We ran rev-vdW-DF2 on orthorhombic TaW₃ in Immm and found that its volume is 16.3 Å³/atom.

We ran mBEEF on Li substituting for Al in Ti2AlN in P63/mmc (1 in 8) and found that its D(E) averaged from about 0.4 eV below to about 0.4 eV above E_F is 0.453 states/eV per atom.

We ran r²SCAN with HSE06 band edges on an interstitial H atom in triclinic GaPS₃Se in P1 (in the growth that favours it most) (remark: further charges may be stable) and found that its defect formation enthalpy with the Fermi energy at midgap is 1.58 eV.

When the (101̄2) trigonal F₆TiTl₂ surface in P3̄m1 is calculated with GGA-PBEsol, the surface formation energy is 0.12 J/m^2.